* Zn$_3$CoS$_4$ (I-42m, tetragonal), temperature: 300: Boltzmann equation in r2SCAN (remark: without scattering by spins) orientationally averaged κ$_{lat}$ at 300 K from r2SCAN 36.5 W m-1 K-1, lattice thermal conductivity along the least conductive direction at 300 K (BTE, r2SCAN) 36.11 W m-1 K-1, max-to-min anisotropy ratio of the phonon thermal conductivity at 300 K from r²SCAN BTE calculations 1.02
* Ba$_2$Ga$_6$O$_{11}$ (Pnnm, orthorhombic): DFT (r2SCAN) average Bader charge of Ba 1.64 e, average Bader charge of Ga 1.94 e, average Bader charge of O -1.36 e